DFT results

Compound	Space group	Functional	Result
La4BiAs2	Cmcm	r2SCAN+rVV10	band centre from the Fermi level (filled shells, Bi 6p) -2.32 eV; electrons per atom (filled shells, As 4s) 1.4; band centre from the Fermi level (filled shells, As 4s) -10.48 eV; electrons per atom (filled shells, As 4p) 3.7; band centre from the Fermi level (filled shells, As 4p) -2.62 eV
tetragonal C4UW4	P4/m, tetragonal	r²SCAN	band centre from the Fermi level (filled shells, C 2p) -5.07 eV
tetragonal Bi5In4Sr5	P4nc, tetragonal	r2SCAN+rVV10	band centre from the Fermi level (filled shells, Bi 6p) -1.67 eV
tetragonal AlSb5Ti10	I422, tetragonal	r²SCAN	band centre from the Fermi level (filled shells, Sb 5p) -3.96 eV
monoclinic HgNp3Rb3S8	C2/m, monoclinic	r2SCAN+rVV10	band centre from the Fermi level (filled shells, Np 5f) -1.15 eV; electrons per atom (filled shells, S 3p) 4.7; band centre from the Fermi level (filled shells, S 3p) -2.80 eV
hexagonal Fe12P7Yb2	P-6, hexagonal	r²SCAN	band centre from the Fermi level (filled shells, P 3p) -5.16 eV
monoclinic Ce3Rb2S6	C2/m, monoclinic	r2SCAN+rVV10	band centre from the Fermi level (filled shells, S 3p) -2.49 eV
tetragonal AsLa5S4	I4/mmm, tetragonal	r2SCAN+rVV10	band centre from the Fermi level (filled shells, As 4p) -2.62 eV; electrons per atom (filled shells, S 3p) 4.5; band centre from the Fermi level (filled shells, S 3p) -4.59 eV
La6Sb3Te2Se	C2/m	r2SCAN+rVV10	band centre from the Fermi level (filled shells, Sb 5p) -2.42 eV; electrons per atom (filled shells, Te 5s) 1.6; band centre from the Fermi level (filled shells, Te 5s) -12.10 eV; electrons per atom (filled shells, Te 5p) 4.4; band centre from the Fermi level (filled shells, Te 5p) -3.89 eV; electrons per atom (filled shells, Se 4p) 4.6
La6SnSb2Te3	C2/m	r2SCAN+rVV10	band centre from the Fermi level (filled shells, Te 5s) -11.97 eV; electrons per atom (filled shells, Te 5p) 4.4; band centre from the Fermi level (filled shells, Te 5p) -3.74 eV
monoclinic Hf4SiTe5	C2/m, monoclinic	r2SCAN+rVV10	band centre from the Fermi level (filled shells, Te 5p) -3.04 eV
hexagonal BiC2GeZr4	P-6m2, hexagonal	r²SCAN	band centre from the Fermi level (filled shells, C 2p) -3.44 eV; electrons per atom (filled shells, Bi 6s) 1.7; band centre from the Fermi level (filled shells, Bi 6s) -11.75 eV; electrons per atom (filled shells, Bi 6p) 3.4; band centre from the Fermi level (filled shells, Bi 6p) -3.65 eV